Calculations on Zn₃Te₂Se (space group P3m1, trigonal) with r2SCAN+rVV10 yield a volume of the unit cell (Z = 1) of 157.2 Å³ and a volume per atom of 26.20 Å³.
Calculations on Hf3TiS8 (space group P-3m1) with PET-OMAD-S+D3(BJ) (machine-learned potential) yield a volume of the unit cell of 232.7 Å³ and a number of formula units Z of 1.
With PBEsol, we obtain for TaYGe (space group P4/nmm, tetragonal) a unit-cell volume of 123.1 Å³ and a number of formula units Z of 2.
With PBE+D3(BJ), we obtain for HfPtSe4 (space group P-3m1) a unit cell volume (6 atoms) of 134.4 Å³ and a volume per atom of 22.40 Å³.
Calculations on chalcopyrite GaCuS₂ with vdW-DF3-opt2 yield a unit-cell volume of 298.6 Å³ and a number of formula units Z of 4.
Calculations on CsHg (space group Pm-3m) with MACE-MPA-0 (machine-learned potential) yield a unit cell volume (Z = 1) of 101.3 Å³.
Calculations on Tl₂Li₂NaBr₅ (space group Cm, monoclinic) with r2SCAN yield a unit cell volume (Z = 2) of 578.9 Å³.
With r2SCAN, we obtain for Mg₃K₂RbH₉ (space group R3̄m, rhombohedral) a volume of the unit cell (hexagonal axes) of 648.9 Å³ and a number of atoms in the cell of 45.
With r2SCAN+D4, we obtain for cryolite (AlNa₃F₆) a volume of the unit cell of 228.8 Å³ and a number of atoms in the cell of 20.
With r2SCAN, we obtain for NiCo₂Fe₃ (space group P3m1, trigonal) (remark: not the ground state; doubtful) a conventional cell volume of 68.68 Å³ and a number of atoms in the cell of 6.
With r2SCAN, we obtain for Sn₃Sr₂BaO₉ (space group P4/mmm, tetragonal) a cell volume V of 205.2 Å³, a number of atoms in the cell of 15 and a volume per atom of 13.68 Å³.
With BLYP, we obtain for Ga-I a volume of the conventional unit cell of 180.5 Å³ and a number of atoms in the cell of 8.
Calculations on CuCo (space group Pm3̄m, cubic) with MEAM (force field) yield a conventional cell volume of 23.33 Å³ and a number of formula units Z of 1.
With PET-OMat-S (machine-learned potential), we obtain for Ni₂Pt₂GeSi₃ (space group P4mm, tetragonal) a unit cell volume of 110.4 Å³ and a number of formula units Z of 1.
With PBEsol, we obtain for SnAl₂Se (space group I4̄2d, tetragonal) a unit cell volume of 426.7 Å³, a number of formula units Z of 4 and a volume per atom of 26.67 Å³.
With PBE0, we obtain for PdRb₂SeS (space group C2/m, monoclinic) a unit cell volume of 563.8 Å³ and a number of formula units Z of 4.
With r2SCAN, we obtain for In₂Ti₇B₁₂ (space group R3̄m, rhombohedral) a unit-cell volume (hexagonal axes) of 645.8 Å³, a number of atoms in the cell of 63 and a volume per atom of 10.25 Å³.
With r2SCAN+D3(BJ), we obtain for GaY₂Sc₃N₆ (space group P3m1, trigonal) a cell volume of 171.2 Å³ and a number of formula units Z of 1.
Calculations on Mg3Au2Hg2Sb4 (space group P-3m1) with r2SCAN yield a cell volume (11 atoms) of 275.0 Å³.
Calculations on thortveitite-type In₂Ge₂O₇ (space group C2/m, monoclinic) with r2SCAN yield a cell volume V (22 atoms) of 285.3 Å³ and a volume per atom of 12.97 Å³.
Calculations on InCuRhMg (space group Pmmm, orthorhombic) with PBEsol yield a unit cell volume (4 atoms) of 61.84 Å³.
With r2SCAN+rVV10, we obtain for Ge₂Sb₂Se₅ (space group P3̄m1, trigonal) a unit cell volume (Z = 1) of 223.9 Å³.
With PBEsol, we obtain for rock-salt SrSe a unit cell volume of 238.8 Å³ and a number of formula units Z of 4.
Calculations on Bi₂HgSn₂ (space group P1̄, triclinic) with PBEsol yield a cell volume V of 141.3 Å³ and a number of atoms in the cell of 5.
With PW91, we obtain for rock-salt CdTe (space group Fm3̄m, cubic) a volume of the conventional unit cell (8 atoms) of 227.1 Å³ and a volume per atom of 28.39 Å³.
Calculations on NiIrY₂ (space group Fm3̄m, cubic) with MACE-MPA-0 (machine-learned potential) yield a unit cell volume (16 atoms) of 321.3 Å³.
With r2SCAN, we obtain for MnZnO₃ (space group R3c, rhombohedral) a conventional cell volume (hexagonal axes, Z = 6) of 282.6 Å³.
Calculations on NbBO4 (space group I41/amd) with r2SCAN+rVV10 yield a volume of the conventional unit cell (24 atoms) of 211.7 Å³.
Calculations on Th3P4-type Hf₃N₄ with HSE06 yield a unit cell volume (28 atoms) of 300.4 Å³.
With r2SCAN, we obtain for MgGa2Te4 (space group I-4) a unit cell volume of 457.4 Å³ and a number of formula units Z of 2.
Calculations on ZnBaOS (space group Cmcm, orthorhombic) with PBEsol yield a unit cell volume of 302.2 Å³, a number of atoms in the cell of 16 and a volume per atom of 18.89 Å³.
With r2SCAN, we obtain for ScAuGa (space group C2/m) a unit cell volume (Z = 4) of 220.9 Å³ and a volume per atom of 18.41 Å³.